Computed values

1. SnSiGe₂ (space group Pmm2, No. 25): MACE-MPA-0 (machine-learned potential) unit cell volume 200.8 Å³, number of formula units Z 2
2. strontium tetraborate (SrB₄O₇) (space group Pmn2₁, No. 31): r2SCAN meta-GGA unit cell volume 201.1 Å³, number of atoms in the cell 24
3. CsEuSe₂O₈ (space group R3̄, No. 148): r2SCAN meta-GGA unit cell volume (hexagonal axes, 36 atoms) 670.7 Å³
4. SnRbF₃ (space group P2₁/c, No. 14): r2SCAN meta-GGA unit cell volume (80 atoms) 1640 Å³, volume per atom 20.50 Å³
5. BiSe3 (space group R3m): PBE+D4 unit cell volume (hexagonal axes) 302.9 Å³, number of atoms in the cell 12
6. 2,4,6-trichloro-1,3,5-triazine (C₃N₃Cl₃) (space group C2/c, No. 15): r2SCAN+rVV10 unit cell volume (36 atoms) 607.3 Å³
7. Mg₂Yb₄Sb₂S₃ (space group P3̄m1, No. 164): r2SCAN+rVV10 unit cell volume (Z = 1) 264.0 Å³
8. SnAuScCa (space group F4̄3m, No. 216): r2SCAN meta-GGA unit cell volume (Z = 4) 371.0 Å³